Computed values

Q: What does r²SCAN+rVV10 with HSE06 band edges give for Im-3m Fe(100) on Pnma SrHfO3(010) (remark: this method failed a lab check: a barrier's change between two metals on one substrate)?
A: The n-type barrier height is 2.15 eV and the p-type barrier height is 3.59 eV.

Task: estimate the BEEF-vdW result for Bi2Zr (space group Pnma).
Answer: density of states N(E) averaged over approximately EF ± 0.4 eV 0.391 states/eV per atom

Q: What does r2SCAN meta-GGA give for BeCu2SiS4 (space group I-42m)?
A: The Cu c-axis RMS displacement at 298 K is 0.101 Å, the root mean square atomic displacement (Cu, ⊥ c, 298 K) is 0.114 Å, the Be c-axis RMS displacement at 298 K is 0.098 Å, the root mean square atomic displacement (Be, ⊥ c, 298 K) is 0.096 Å, the Si c-axis RMS displacement at 298 K is 0.079 Å and the root mean square atomic displacement (Si, ⊥ c, 298 K) is 0.077 Å.

Measurements on Y2Si2O7 (P21/c) find a density of 4.04 g/cm³ (γ, theoretical (X-ray) density).
Q: What does r2SCAN meta-GGA give for gamma-Y2Si2O7 (space group P21/c)?
A: The density is 4.05 g/cm³, the E_hull (compound itself excluded from the hull) is -22 meV atom⁻¹ and the cohesion energy is 6.91 eV atom⁻¹.

Task: estimate the r²SCAN+rVV10 result for cubic SrHg (111)/tetragonal Ta5Si3 (101).
Answer: work of interfacial separation 2.07 J m⁻², shortest nearest-neighbor distance across the interface 2.76 Å and ΔΦ (SrHg relative to Ta5Si3) -1.24 eV

Q: What does derived from HSE06, and from the study of self-trapping (r²SCAN, with the carrier's self-interaction removed), with any spin-orbit correction give for Mg2CdWO6 (space group R3)?
A: The calculated energy gap, corrected for any spin-orbit coupling, minus the depth of the self-trapped electron state below the CBM is 2.87 eV.

Q: What does r2SCAN meta-GGA give for VAlCe3S7 (space group P6_3)?
A: The calculated Eg^dir is 0.95 eV.

Task: estimate the r2SCAN meta-GGA result for UScBa2O6 (space group Fm-3m) (remark: the magnetic order is undecided).
Answer: largest site-resolved magnetic moment 0.88 μ_B, μ0M 0.00 T and energy by which FM order is favored over the best competing order 0.0 meV per magnetic atom

Task: estimate the r²SCAN+rVV10 with HSE06 band edges result for an arsenic-on-indium antisite in chalcopyrite-ordered In0.5Ga0.5As.
Answer: ε(2+/1+) − Ev 0.16 eV, Ec − ε(2+/1+) 0.70 eV, ε(1+/0) − Ev 0.55 eV and Ec − ε(1+/0) 0.31 eV

Q: What does r²SCAN+rVV10 give for CaAg2HgBr6 (space group R3)?
A: The electron effective mass in the ab plane is 0.37 mₑ and the electron mass parallel to the c-axis is 0.44 mₑ.

Q: What does r2SCAN meta-GGA give for PtCoTi6 (space group I4/mmm) (-1% biaxial strain in the (001) plane)?
A: The εzz (z normal to the (001) plane) is 1.298 %.

Task: estimate the HSE06 hybrid DFT result for SnMgBr6 (space group P312).
Answer: formation energy per atom -1.00 eV atom⁻¹

Task: estimate the r²SCAN+rVV10 result for P-3m1 HfSe2(0001) on Fm-3m ZrO2(111).
Answer: work of interfacial separation 0.448 J m⁻², shortest nearest-neighbor distance across the interface 3.33 Å and interface dipole -0.601 eV

Q: What does r2SCAN meta-GGA give for SnSi7 (space group P3m1) (-2.4% uniaxial strain along [1-100])?
A: The a-axis lattice constant is 3.861 Å, the lattice parameter c is 13.07 Å, the density is 3.055 g/cm³, the mean nearest-neighbour distance is 2.374 Å, the shortest Si–X distance (X in the first shell) is 2.346 Å and the longest center-to-vertex distance in the Si coordination polyhedron is 2.592 Å.

Q: What does PET-MAD-S 1.6+D3(BJ) (machine-learned potential) give for Ca4Zn3HgAs4 (space group P1)?
A: The bulk elastic modulus is 54 GPa.

Task: estimate the r²SCAN+rVV10 with HSE06 band edges result for arsenic-site oxygen in orthorhombic SiAs2 (space group Pbam) (site 4g at 0.17 0.29 0, in the growth that favours it most).
Answer: defect formation energy at mid-gap 2.56 eV

When MoNiO4 (C2/m) is measured, the formation enthalpy is -251.3 kcal/mol (298 K).
Task: estimate the the learned potential PET-OMATPES, at its own relaxed structure and not DFT's result for MoNiO4 (space group P312).
Answer: volume V after geometry optimisation with a machine-learned force field 10.29 A^3/atom, ML-potential energy of formation for structures optimised with the same potential -1.756 eV atom⁻¹ and ML-potential decomposition energy (negative if stable, all structures relaxed with the same potential) 64 meV atom⁻¹

Q: What does r²SCAN+rVV10 give for cubic NaBr (110)/monoclinic Cu2SiS3 (010)?
A: The work of interfacial separation is 0.346 J m⁻², the shortest nearest-neighbor distance across the interface is 2.36 Å and the interface dipole is -1.04 eV.

Q: What does r²SCAN + spin-orbit coupling give for Hg2P2Se6 (space group C2/c)?
A: The spin-splitting energy ΔE (VB) is 0.00 meV, the spin-splitting coefficient αVB is 0.00 eV Å, the SOC-induced conduction-band spin splitting is 0.00 meV and the SOC-induced spin-splitting parameter α (conduction band) is 0.00 eV Å.

Q: What does HSE06 hybrid DFT give for MgSbTe2I (space group C2/m)?
A: The calculated bandgap energy is 1.75 eV.

Q: What does r2SCAN meta-GGA give for IrSrBa3O6 (space group R-3c)?
A: The E_VBM − E_VBM(opposite spin) is 0.16 eV and the CBM offset between the two spin channels is 2.07 eV.

Q: What does r²SCAN+rVV10 give for C10H16O4S2 (space group P-1)?
A: The bulk elastic modulus is 16 GPa.

Q: What does r2SCAN meta-GGA give for Ag2AlBO4 (space group I-4)?
A: The Ag phonon band center is 87 cm-1, the Al phonon band center is 467 cm-1, the B phonon band center is 777 cm-1 and the O phonon band center is 495 cm-1.

Task: estimate the r2SCAN meta-GGA result for RbRaF6 (space group Pm-3) (+1% uniaxial strain along [001]).
Answer: lowest zone-center optical phonon frequency (negative if imaginary) 70.43 cm-1